Calculated properties

Q: What does r²SCAN give for ZrRhIn2 in I4/mmm?
A: The electrons per atom (filled shells, Zr 4d) is 3.0, the band centre from the Fermi level (filled shells, Zr 4d) is -2.53 eV, the electrons per atom (filled shells, Rh 4d) is 8.3, the band centre from the Fermi level (filled shells, Rh 4d) is -2.84 eV, the electrons per atom (filled shells, In 5s) is 1.1 and the band centre from the Fermi level (filled shells, In 5s) is -6.14 eV.

Q: What does r²SCAN give for Tm2O2(CN2) in P-3m1?
A: The electrons per atom (filled shells, Tm 5d) is 1.2, the band centre from the valence band top (filled shells, Tm 5d) is -3.06 eV, the electrons per atom (filled shells, C 2p) is 1.9, the band centre from the valence band top (filled shells, C 2p) is -4.60 eV, the electrons per atom (filled shells, O 2p) is 4.9 and the band centre from the valence band top (filled shells, O 2p) is -2.24 eV.

Q: What does r²SCAN give for the Mn-Ni-Al compound Mn2Ni9Al in #123?
A: The electrons per atom (filled shells, Mn 3d) is 5.7, the band centre from the Fermi level (filled shells, Mn 3d) is -2.57 eV, the electrons per atom (filled shells, Ni 3d) is 8.8, the band centre from the Fermi level (filled shells, Ni 3d) is -2.12 eV, the electrons per atom (filled shells, Al 3p) is 2.5 and the band centre from the Fermi level (filled shells, Al 3p) is -4.30 eV.

Task: estimate the r²SCAN result for LaZrGe3 in P63/mmc.
Answer: electrons per atom (filled shells, La 5d) 2.0, band centre from the Fermi level (filled shells, La 5d) -2.92 eV, electrons per atom (filled shells, La 4f) 0.2, band centre from the Fermi level (filled shells, La 4f) -1.47 eV, electrons per atom (filled shells, Zr 4d) 3.2 and band centre from the Fermi level (filled shells, Zr 4d) -2.17 eV

Q: What does r²SCAN give for the V-Mn-Rh compound V5Mn4Rh in #123?
A: The electrons per atom (filled shells, V 3d) is 3.9, the band centre from the Fermi level (filled shells, V 3d) is -2.06 eV, the electrons per atom (filled shells, Mn 3d) is 5.8, the band centre from the Fermi level (filled shells, Mn 3d) is -2.58 eV, the electrons per atom (filled shells, Rh 4d) is 8.3 and the band centre from the Fermi level (filled shells, Rh 4d) is -3.58 eV.

Task: estimate the r2SCAN+U result for Na2LiCoF6 (sodium lithium cobalt fluoride) in #87.
Answer: electrons per atom (filled shells, Co 3d) 7.0, band centre from the valence band top (filled shells, Co 3d) -1.81 eV, electrons per atom (filled shells, F 2p) 5.7 and band centre from the valence band top (filled shells, F 2p) -2.72 eV

Task: estimate the r²SCAN result for Sc2HfInC (scandium hafnium indium carbide) in #123.
Answer: electrons per atom (filled shells, In 5p) 2.8, band centre from the Fermi level (filled shells, In 5p) -2.17 eV, electrons per atom (filled shells, C 2p) 3.5 and band centre from the Fermi level (filled shells, C 2p) -3.15 eV

Q: What does r²SCAN give for Na3CrTi2S6 in C2/m?
A: The electrons per atom (filled shells, Cr 3d) is 4.7, the band centre from the Fermi level (filled shells, Cr 3d) is -3.28 eV, the electrons per atom (filled shells, Ti 3d) is 2.6, the band centre from the Fermi level (filled shells, Ti 3d) is -3.01 eV, the electrons per atom (filled shells, S 3p) is 4.9 and the band centre from the Fermi level (filled shells, S 3p) is -3.96 eV.

Task: estimate the r2SCAN+rVV10 result for ThGeTe in #139.
Answer: electrons per atom (filled shells, Th 6d) 2.7, electrons per atom (filled shells, Th 5f) 0.6, band centre from the Fermi level (filled shells, Th 5f) -1.87 eV, electrons per atom (filled shells, Ge 4s) 1.4, band centre from the Fermi level (filled shells, Ge 4s) -8.01 eV and electrons per atom (filled shells, Ge 4p) 2.6

Q: What does r²SCAN give for IrO2 in Pa-3?
A: The electrons per atom (filled shells, Ir 5d) is 6.8, the band centre from the Fermi level (filled shells, Ir 5d) is -3.64 eV, the electrons per atom (filled shells, O 2p) is 4.8 and the band centre from the Fermi level (filled shells, O 2p) is -5.54 eV.

Task: estimate the r2SCAN+U result for BaNi(PO4)2 in #147.
Answer: electrons per atom (filled shells, Ba 5p) 6.0, band centre from the valence band top (filled shells, Ba 5p) -9.80 eV, electrons per atom (filled shells, Ni 3d) 7.9, band centre from the valence band top (filled shells, Ni 3d) -3.75 eV, electrons per atom (filled shells, P 3p) 1.0 and band centre from the valence band top (filled shells, P 3p) -4.70 eV

Q: What does r2SCAN+rVV10 give for Y4Bi2AsSe in #10?
A: The electrons per atom (filled shells, Y 4d) is 2.0, the electrons per atom (filled shells, Bi 6s) is 1.6, the band centre from the Fermi level (filled shells, Bi 6s) is -11.21 eV, the electrons per atom (filled shells, Bi 6p) is 3.8, the band centre from the Fermi level (filled shells, Bi 6p) is -2.64 eV and the electrons per atom (filled shells, As 4s) is 1.5.

Task: estimate the r2SCAN+U result for Bi2NiTiO6 in P21/c.
Answer: electrons per atom (filled shells, Bi 6s) 1.8, band centre from the valence band top (filled shells, Bi 6s) -8.39 eV, electrons per atom (filled shells, Bi 6p) 1.2, band centre from the valence band top (filled shells, Bi 6p) -4.21 eV, electrons per atom (filled shells, Ni 3d) 8.2 and band centre from the valence band top (filled shells, Ni 3d) -3.01 eV

Q: What does r2SCAN+U give for Pb8Fe3F24 (lead iron fluoride) in #2?
A: The electrons per atom (filled shells, Pb 6s) is 1.9, the band centre from the valence band top (filled shells, Pb 6s) is -6.63 eV, the electrons per atom (filled shells, Pb 6p) is 0.7, the band centre from the valence band top (filled shells, Pb 6p) is -5.58 eV, the electrons per atom (filled shells, Fe 3d) is 5.7 and the band centre from the valence band top (filled shells, Fe 3d) is -6.25 eV.

Q: What does r²SCAN give for Fr2C2O4·H2O in #15?
A: The electrons per atom (filled shells, H 1s) is 0.4, the band centre from the valence band top (filled shells, H 1s) is -7.40 eV, the electrons per atom (filled shells, C 2p) is 1.9, the band centre from the valence band top (filled shells, C 2p) is -6.11 eV, the electrons per atom (filled shells, O 2p) is 4.8 and the band centre from the valence band top (filled shells, O 2p) is -3.15 eV.

Q: What does r2SCAN+U give for KAg2FeV2O8 in #147?
A: The electrons per atom (filled shells, V 3d) is 3.0, the band centre from the valence band top (filled shells, V 3d) is -3.65 eV, the electrons per atom (filled shells, O 2p) is 4.9 and the band centre from the valence band top (filled shells, O 2p) is -2.86 eV.

Q: What does r²SCAN give for Ba8RhPt2Sb in P2/m?
A: The electrons per atom (filled shells, Sb 5s) is 1.9, the band centre from the Fermi level (filled shells, Sb 5s) is -8.65 eV, the electrons per atom (filled shells, Sb 5p) is 4.9 and the band centre from the Fermi level (filled shells, Sb 5p) is -1.85 eV.

Task: estimate the r²SCAN result for the Ca-Pd-Ga compound Ca4Pd4Ga3 in #15.
Answer: electrons per atom (filled shells, Pd 4d) 9.5, band centre from the Fermi level (filled shells, Pd 4d) -3.21 eV, electrons per atom (filled shells, Ga 4s) 1.4, band centre from the Fermi level (filled shells, Ga 4s) -6.43 eV, electrons per atom (filled shells, Ga 4p) 2.7 and band centre from the Fermi level (filled shells, Ga 4p) -2.27 eV

Task: estimate the r²SCAN result for the Mg-Rh-Bi compound Mg4Rh2Bi5 in #10.
Answer: electrons per atom (filled shells, Rh 4d) 8.8, band centre from the Fermi level (filled shells, Rh 4d) -2.23 eV, electrons per atom (filled shells, Bi 6s) 1.9, band centre from the Fermi level (filled shells, Bi 6s) -11.01 eV, electrons per atom (filled shells, Bi 6p) 3.5 and band centre from the Fermi level (filled shells, Bi 6p) -2.87 eV

Task: estimate the r2SCAN+rVV10 result for C12H17N3O2 in #2.
Answer: electrons per atom (filled shells, C 2p) 2.7, band centre from the valence band top (filled shells, C 2p) -4.91 eV, electrons per atom (filled shells, H 1s) 0.6, band centre from the valence band top (filled shells, H 1s) -5.49 eV, electrons per atom (filled shells, O 2p) 4.7 and band centre from the valence band top (filled shells, O 2p) -3.78 eV

Q: What does r2SCAN+rVV10 give for La6Sb3AsP2 in #12?
A: The electrons per atom (filled shells, La 5d) is 1.9, the electrons per atom (filled shells, La 4f) is 0.2, the band centre from the Fermi level (filled shells, La 4f) is -1.22 eV, the electrons per atom (filled shells, Sb 5s) is 1.5, the band centre from the Fermi level (filled shells, Sb 5s) is -8.29 eV and the electrons per atom (filled shells, Sb 5p) is 3.8.

Q: What does r²SCAN give for the Ru-Pt compound RuPt in #59?
A: The electrons per atom (filled shells, Ru 4d) is 7.1, the band centre from the Fermi level (filled shells, Ru 4d) is -3.07 eV, the electrons per atom (filled shells, Pt 5d) is 8.8 and the band centre from the Fermi level (filled shells, Pt 5d) is -3.94 eV.

Q: What does r²SCAN give for EuTiSbO6 in #149?
A: The electrons per atom (filled shells, Sb 5s) is 0.7, the band centre from the valence band top (filled shells, Sb 5s) is -7.42 eV, the electrons per atom (filled shells, Sb 5p) is 1.0, the band centre from the valence band top (filled shells, Sb 5p) is -4.42 eV, the electrons per atom (filled shells, O 2p) is 4.9 and the band centre from the valence band top (filled shells, O 2p) is -2.12 eV.

Q: What does r²SCAN give for ScCo4Ge6 (scandium cobalt germanide) in #121?
A: The electrons per atom (filled shells, Sc 3d) is 1.8, the band centre from the Fermi level (filled shells, Sc 3d) is -2.91 eV, the electrons per atom (filled shells, Co 3d) is 8.0, the band centre from the Fermi level (filled shells, Co 3d) is -2.38 eV, the electrons per atom (filled shells, Ge 4s) is 1.5 and the band centre from the Fermi level (filled shells, Ge 4s) is -9.34 eV.